DFT results

- InAl4ScN6 (Cm): PET-OMAD-S (machine-learned potential) volume of the conventional unit cell 230.1 Å³, number of formula units Z 2
- indium germanate (C2/m): HSE06 volume of the conventional unit cell (Z = 4) 570.2 Å³